We ran r2SCAN on cubic Ba2Ca6Ir (Fm-3m) and found that its spectral reflectance R(λ) at 450 nm is 54 %, its spectral reflectance R(λ) at 550 nm is 49 %, its spectral reflectance R(λ) at 633 nm is 50 % and its spectral reflectance R(λ) at 650 nm is 50 %.

When PaCuSi (P63/mmc) is calculated with r2SCAN, the spectral reflectance R(λ) at 450 nm is 49 %, the spectral reflectance R(λ) at 550 nm is 52 %, the spectral reflectance R(λ) at 633 nm is 54 % and the spectral reflectance R(λ) at 650 nm is 55 %.

We ran r²SCAN+rVV10 on rhombohedral In3Sn3Se8 (R-3m) and found that its spectral reflectance R(λ) at 450 nm is 34 %, its spectral reflectance R(λ) at 550 nm is 32 %, its spectral reflectance R(λ) at 633 nm is 30 % and its spectral reflectance R(λ) at 650 nm is 30 %.

We ran r2SCAN on SrAgZnGa2 (I-4m2) and found that its spectral reflectance R(λ) at 450 nm is 52 %, its spectral reflectance R(λ) at 550 nm is 55 %, its spectral reflectance R(λ) at 633 nm is 58 % and its spectral reflectance R(λ) at 650 nm is 56 %.

We ran r2SCAN on orthorhombic FeAl5 (Pmma) and found that its spectral reflectance R(λ) at 450 nm is 68 %, its spectral reflectance R(λ) at 550 nm is 62 %, its spectral reflectance R(λ) at 633 nm is 62 % and its spectral reflectance R(λ) at 650 nm is 62 %.

When orthorhombic Ca2Au3In4Si2 (Cmmm) is calculated with r2SCAN, the spectral reflectance R(λ) at 450 nm is 58 %, the spectral reflectance R(λ) at 550 nm is 54 %, the spectral reflectance R(λ) at 633 nm is 56 % and the spectral reflectance R(λ) at 650 nm is 57 %.

We ran r2SCAN on orthorhombic EuSn (Cmcm) and found that its spectral reflectance R(λ) at 450 nm is 44 %, its spectral reflectance R(λ) at 550 nm is 40 %, its spectral reflectance R(λ) at 633 nm is 39 % and its spectral reflectance R(λ) at 650 nm is 39 %.

When tetragonal Hf2CoNi (P4/mmm) is calculated with r2SCAN, the spectral reflectance R(λ) at 450 nm is 41 %, the spectral reflectance R(λ) at 550 nm is 46 %, the spectral reflectance R(λ) at 633 nm is 48 % and the spectral reflectance R(λ) at 650 nm is 48 %.

When orthorhombic La3Ru2Ga9 (Immm) is calculated with r2SCAN, the spectral reflectance R(λ) at 450 nm is 53 %, the spectral reflectance R(λ) at 550 nm is 58 %, the spectral reflectance R(λ) at 633 nm is 51 % and the spectral reflectance R(λ) at 650 nm is 52 %.

When NiZnGe (F-43m) is calculated with r2SCAN, the spectral reflectance R(λ) at 450 nm is 45 %, the spectral reflectance R(λ) at 550 nm is 45 %, the spectral reflectance R(λ) at 633 nm is 55 % and the spectral reflectance R(λ) at 650 nm is 58 %.

When rhombohedral Ti2Ni2SnSb (R3m) is calculated with r2SCAN, the spectral reflectance R(λ) at 450 nm is 53 %, the spectral reflectance R(λ) at 550 nm is 51 %, the spectral reflectance R(λ) at 633 nm is 50 % and the spectral reflectance R(λ) at 650 nm is 49 %.

We ran r2SCAN on tetragonal Fe4Co5 (I4/mmm) and found that its spectral reflectance R(λ) at 450 nm is 50 %, its spectral reflectance R(λ) at 550 nm is 50 %, its spectral reflectance R(λ) at 633 nm is 53 % and its spectral reflectance R(λ) at 650 nm is 54 %.

When Mg2Zn3Al2 (C2/m) is calculated with r2SCAN, the spectral reflectance R(λ) at 450 nm is 87 %, the spectral reflectance R(λ) at 550 nm is 85 %, the spectral reflectance R(λ) at 633 nm is 78 % and the spectral reflectance R(λ) at 650 nm is 78 %.

We ran r2SCAN on Ba3In4Ge4 (Immm) and found that its spectral reflectance R(λ) at 450 nm is 57 %, its spectral reflectance R(λ) at 550 nm is 55 %, its spectral reflectance R(λ) at 633 nm is 58 % and its spectral reflectance R(λ) at 650 nm is 59 %.

When trigonal Rh3Cu2Sb (P-3m1) is calculated with r2SCAN, the spectral reflectance R(λ) at 450 nm is 50 %, the spectral reflectance R(λ) at 550 nm is 53 %, the spectral reflectance R(λ) at 633 nm is 55 % and the spectral reflectance R(λ) at 650 nm is 56 %.

We ran r2SCAN on tetragonal TiV5Ga2 (P-4m2) and found that its spectral reflectance R(λ) at 450 nm is 56 %, its spectral reflectance R(λ) at 550 nm is 57 %, its spectral reflectance R(λ) at 633 nm is 55 % and its spectral reflectance R(λ) at 650 nm is 55 %.

When Sn3AsTe2 (I4/mmm) is calculated with r²SCAN+rVV10, the spectral reflectance R(λ) at 450 nm is 71 %, the spectral reflectance R(λ) at 550 nm is 74 %, the spectral reflectance R(λ) at 633 nm is 75 % and the spectral reflectance R(λ) at 650 nm is 75 %.

When orthorhombic Sc4BiSe2 (Cmcm) is calculated with r2SCAN, the spectral reflectance R(λ) at 450 nm is 30 %, the spectral reflectance R(λ) at 550 nm is 40 %, the spectral reflectance R(λ) at 633 nm is 47 % and the spectral reflectance R(λ) at 650 nm is 47 %.

When tetragonal Zr5Ru4Au (P4/mmm) is calculated with r2SCAN, the spectral reflectance R(λ) at 450 nm is 46 %, the spectral reflectance R(λ) at 550 nm is 50 %, the spectral reflectance R(λ) at 633 nm is 53 % and the spectral reflectance R(λ) at 650 nm is 53 %.

When BaAgGa2Sn (Imm2) is calculated with r2SCAN, the spectral reflectance R(λ) at 450 nm is 54 %, the spectral reflectance R(λ) at 550 nm is 52 %, the spectral reflectance R(λ) at 633 nm is 55 % and the spectral reflectance R(λ) at 650 nm is 56 %.

When tetragonal Ca2PdCu3Ga4 (P-4m2) is calculated with r2SCAN, the spectral reflectance R(λ) at 450 nm is 67 %, the spectral reflectance R(λ) at 550 nm is 76 %, the spectral reflectance R(λ) at 633 nm is 76 % and the spectral reflectance R(λ) at 650 nm is 76 %.

We ran r2SCAN on InGa2Sn (Cmcm) and found that its spectral reflectance R(λ) at 450 nm is 86 %, its spectral reflectance R(λ) at 550 nm is 86 %, its spectral reflectance R(λ) at 633 nm is 85 % and its spectral reflectance R(λ) at 650 nm is 85 %.

When monoclinic Rh3PdB2 (Pm) is calculated with r2SCAN, the spectral reflectance R(λ) at 450 nm is 47 %, the spectral reflectance R(λ) at 550 nm is 54 %, the spectral reflectance R(λ) at 633 nm is 58 % and the spectral reflectance R(λ) at 650 nm is 59 %.

When tetragonal CoIrAl2 (P4/mmm) is calculated with r2SCAN, the spectral reflectance R(λ) at 450 nm is 40 %, the spectral reflectance R(λ) at 550 nm is 44 %, the spectral reflectance R(λ) at 633 nm is 48 % and the spectral reflectance R(λ) at 650 nm is 48 %.

When tetragonal GaSnS2 (I4/mcm) is calculated with r2SCAN, the spectral reflectance R(λ) at 450 nm is 23 %, the spectral reflectance R(λ) at 550 nm is 31 %, the spectral reflectance R(λ) at 633 nm is 34 % and the spectral reflectance R(λ) at 650 nm is 34 %.

When Cr2O3F (Imma) is calculated with r²SCAN+U, the spectral reflectance R(λ) at 450 nm is 16 %, the spectral reflectance R(λ) at 550 nm is 12 %, the spectral reflectance R(λ) at 633 nm is 11 % and the spectral reflectance R(λ) at 650 nm is 11 %.

When tetragonal MnRuIr2 (I4/mmm) is calculated with r2SCAN, the spectral reflectance R(λ) at 450 nm is 68 %, the spectral reflectance R(λ) at 550 nm is 68 %, the spectral reflectance R(λ) at 633 nm is 67 % and the spectral reflectance R(λ) at 650 nm is 67 %.

When hexagonal Sr2Pd6Ge3 (P-62m) is calculated with r2SCAN, the spectral reflectance R(λ) at 450 nm is 51 %, the spectral reflectance R(λ) at 550 nm is 54 %, the spectral reflectance R(λ) at 633 nm is 54 % and the spectral reflectance R(λ) at 650 nm is 53 %.

When Sc2Mg3Cu2 (Cmmm) is calculated with r2SCAN, the spectral reflectance R(λ) at 450 nm is 59 %, the spectral reflectance R(λ) at 550 nm is 69 %, the spectral reflectance R(λ) at 633 nm is 75 % and the spectral reflectance R(λ) at 650 nm is 76 %.

When tetragonal Sc5Au4Al (P4/mmm) is calculated with r2SCAN, the spectral reflectance R(λ) at 450 nm is 38 %, the spectral reflectance R(λ) at 550 nm is 42 %, the spectral reflectance R(λ) at 633 nm is 51 % and the spectral reflectance R(λ) at 650 nm is 52 %.

We ran r²SCAN+rVV10 on orthorhombic Sr2CaRh (Cmcm) and found that its spectral reflectance R(λ) at 450 nm is 49 %, its spectral reflectance R(λ) at 550 nm is 51 %, its spectral reflectance R(λ) at 633 nm is 54 % and its spectral reflectance R(λ) at 650 nm is 55 %.

When monoclinic RhTe (P2_1/c) is calculated with r2SCAN, the spectral reflectance R(λ) at 450 nm is 52 %, the spectral reflectance R(λ) at 550 nm is 52 %, the spectral reflectance R(λ) at 633 nm is 55 % and the spectral reflectance R(λ) at 650 nm is 55 %.